{"compound": "SrMgIrO6", "space_group": "P312", "method": "r2SCAN", "abs. cross section per particle volume (small sphere in water, 400–700 nm) [μm²/μm³]": 38, "abs. cross section per particle volume (small sphere in water, 700–1350 nm) [μm²/μm³]": 3.3}
{"compound": "CuHgSeBr", "space_group": "Pmma", "system": "F_Se center, in equilibrium with the phases into which the crystal would decompose", "method": "r²SCAN+rVV10 with HSE06 band edges", "formation energy with the Fermi level at midgap [eV]": 1.13}
{"compound": "W3B2", "space_group": "Cmmm", "system": "spin-orbit: if heavy", "method": "the Boltzmann equation for a metal (r²SCAN, scaled by Ziman's formula, with PBEsol's spin-orbit correction)", "phonon-limited resistivity at 77 K from the Ziman formula (r2SCAN, including any spin-orbit correction) [micro-ohm cm]": 2.31}
{"compound": "crystalline Ti3ZrC4 on amorphous HfO2 with 2 O/nm² between them", "method": "r²SCAN with HSE06 band edges", "remark": "a learned potential made the glass; doubtful", "p-SBH [eV]": 4.366}
{"compound": "Sc2IrPt", "space_group": "P4/mmm", "system": "spin-orbit: if heavy", "method": "the Boltzmann equation for a metal (r²SCAN, scaled by Ziman's formula, with PBEsol's spin-orbit correction)", "phonon-limited resistivity at 77 K from the Ziman formula (r2SCAN, including any spin-orbit correction) [micro-ohm cm]": 2.73}
{"compound": "Ba3Gd2P4S16", "space_group": "Pbcn", "method": "r2SCAN", "formation enthalpy [eV atom⁻¹]": -1.38}
{"compound": "Sr3Ag2I8", "space_group": "C2/m", "method": "r²SCAN+rVV10", "minimum Ag–I interatomic distance [Å]": 2.78, "minimum Sr–I interatomic distance [Å]": 3.26}
{"compound": "Y2IrPtAl4", "space_group": "Amm2", "method": "r2SCAN", "incompressibility [GPa]": 102}
{"compound": "La3Re2O10", "space_group": "C2/m", "method": "r²SCAN and HSE06", "ν of the strongest IR band [cm⁻¹]": 633, "absolute infrared intensity of the most intense band [km/mol]": 2656, "infrared intensity sum [km/mol]": 16294, "highest polar LO phonon frequency [cm⁻¹]": 777}
{"compound": "FeRh3Ga4", "space_group": "P4/mmm", "method": "r2SCAN", "T_ord (mean field) [K]": 537, "width of the magnon spectrum [meV]": 225, "largest spin-wave velocity [km/s]": 83}
{"compound": "HfTiCrMn3", "space_group": "R-3m", "method": "PBEsol+DMFT at 600 K with a fixed double counting", "DMFT magnetic-ion character of the band-edge states (lesser of the two edge values, 0 if there is no gap or a broad band defines it) [%]": 0.00}
{"compound": "KScBr4", "space_group": "C2/c", "method": "r²SCAN+rVV10", "principal component of the electric field gradient at the potassium site [×10²¹ V/m²]": -1.65, "potassium electric field gradient (EFG) asymmetry parameter": 0.22, "magnitude of the K quadrupole coupling constant [MHz]": 2.41, "frequency of the uppermost K NQR line [MHz]": 1.21, "principal component of the electric field gradient at the scandium site [×10²¹ V/m²]": 1.31, "scandium electric field gradient (EFG) asymmetry parameter": 0.46}
{"compound": "CaPuCl6", "space_group": "R-3", "method": "r²SCAN+rVV10 shifted to the HSE06 gap", "direct optical absorption onset E_onset at 1 μm⁻¹ [eV]": 2.85, "calculated absorption threshold measured from the band-gap energy [eV]": 0.15, "direct optical absorption onset E_onset at 10 μm⁻¹ [eV]": 3.79, "coefficient of direct absorption for 589 nm light [per μm]": 0.00, "ideal solar conversion efficiency of a 0.5 micron thick PV cell without phonon-assisted absorption [%]": 4.8}
{"compound": "Ca2Zr7O16", "space_group": "R-3", "system": "at 600 K", "method": "r2SCAN", "phonon thermal conductivity in the a direction inside one 100 nm grain [W/m-K]": 2.5, "κ_L along b in a single 100 nm grain [W/m-K]": 2.5, "grain-interior phonon thermal conductivity parallel to c at 100 nm grain size [W/m-K]": 2.4}
{"compound": "SbNS2Cl6", "space_group": "Immm", "system": "at 0.5 GPa", "method": "PBEsol+D3", "remark": "without LO-TO splitting", "ω_max(Γ) [cm⁻¹]": 1517}
{"compound": "VGe2", "space_group": "P6222", "system": "Ge vacancy diffusion, path: the easiest", "method": "r²SCAN on a learned potential's paths", "migration energy [eV]": 0.27}
{"compound": "LaSc3S6", "space_group": "P21/m", "system": "at 600 K", "method": "r2SCAN", "phonon thermal conductivity in the a direction inside one 100 nm grain [W/m-K]": 1.0, "κ_L along b in a single 100 nm grain [W/m-K]": 2.0, "grain-interior phonon thermal conductivity parallel to c at 100 nm grain size [W/m-K]": 1.4}
{"compound": "NiHfCl6", "space_group": "P-31c", "method": "r²SCAN+U+rVV10", "magnetic moment [μB per atom]": 0.00}
{"compound": "CaNiIn4", "space_group": "Cmcm", "method": "r2SCAN", "shear modulus [GPa]": 32.1, "elastic modulus (E) [GPa]": 82.1, "transverse contraction ratio": 0.28, "calculated density [g/cc]": 6.90, "incompressibility K [GPa]": 61.6, "A_U": 0.34}
{"compound": "LiLuF4", "space_group": "P4/nbm", "measured": "LiLuF4 (scheelite, I41/a): refractive index 1.468 (at 632.8 nm, in the basal plane, 300 K)", "method": "r²SCAN, of the electrons alone, at long wavelengths", "refractive index anisotropy (Δn)": 0.070, "index of refraction": 1.515}
{"compound": "Mg4Rh2AlSi", "space_group": "P-6m2", "method": "r2SCAN", "shear modulus [GPa]": 52.3, "elastic modulus (E) [GPa]": 132, "transverse contraction ratio": 0.26, "calculated density [g/cc]": 4.33, "incompressibility K [GPa]": 86.5, "A_U": 0.36}
{"compound": "Rb2Li3F5", "space_group": "Ibam", "method": "r2SCAN", "average Bader volume per Rb atom [Å³]": 25.5, "average Bader volume per Li atom [Å³]": 3.1, "average Bader volume per F atom [Å³]": 18.0}
{"compound": "MgB2C2", "space_group": "Cmce", "method": "r²SCAN shifted to the HSE06 gap", "refractive index n_a at 589 nm": 3.67, "n_b(589 nm)": 3.57, "refractive index along the c axis at 589 nm": 2.73}
{"compound": "WTe2", "space_group": "R3m", "method": "r²SCAN+rVV10", "rms thermal displacement of W atoms parallel to c at 298 K [Å]": 0.083, "W RMS displacement ⊥ c at 298 K [Å]": 0.076, "rms thermal displacement of Te atoms parallel to c at 298 K [Å]": 0.090, "Te RMS displacement ⊥ c at 298 K [Å]": 0.079}
{"compound": "Pb7SnTe8", "space_group": "Fm-3m", "method": "HSE06", "remark": "without spin-orbit coupling", "calculated band gap [eV]": 0.73}
{"compound": "ZnSnF6", "space_group": "Fm-3m", "method": "r2SCAN", "average Bader volume per Zn atom [Å³]": 8.3, "average Bader volume per Sn atom [Å³]": 9.2, "average Bader volume per F atom [Å³]": 15.9}
{"compound": "Ba2Cu2Zn3", "space_group": "C2/m", "method": "r2SCAN", "ω_p [eV]": 3.83, "r.m.s. Fermi speed [×10⁵ m/s]": 4.71, "figure of merit ρ_0λ [×10⁻¹⁶ Ω m²]": 17.5, "smallest principal plasma frequency [eV]": 3.19, "maximum plasma frequency [eV]": 4.60, "product of resistivity and electron mean free path along the most favourable axis [×10⁻¹⁶ Ω m²]": 12.8}
{"compound": "LaMg3", "space_group": "Fm-3m", "method": "r2SCAN", "average phonon frequency of the La atoms [cm⁻¹]": 91, "average phonon frequency of the Mg atoms [cm⁻¹]": 183}
{"compound": "AlGaSiO5", "space_group": "Cmc21", "method": "rev-vdW-DF2", "hole effective mass (harmonic mean over directions) [mₑ]": 1.996}
{"compound": "SrTm2S4", "space_group": "Pnma", "measured": "density 5.58 g/cm³ (CaFe2O4 type, X-ray density)", "method": "r2SCAN", "remark": "4f levels left out", "E_above_hull [meV atom⁻¹]": 0.0, "calculated density [g/cc]": 5.53}
{"compound": "Rb2Na2IrO4", "space_group": "P21/c", "method": "r²SCAN and HSE06", "highest polar LO phonon frequency [cm⁻¹]": 710}
{"compound": "ReB2", "space_group": "R-3m", "system": "+0.8% biaxial strain in the (10-10) plane", "measured": "unstrained ReB2 (hexagonal, P63/mmc): density 12.68 g/cm³ (theoretical density from lattice)", "method": "r2SCAN", "lattice constant a [Å]": 2.960, "unit-cell parameter c [Å]": 21.15, "calculated density [g/cc]": 12.82, "average distance from each atom to its closest neighbor [Å]": 1.915, "min. Re–1NN distance [Å]": 2.175, "longest Re bond length in the first coordination shell [Å]": 2.504}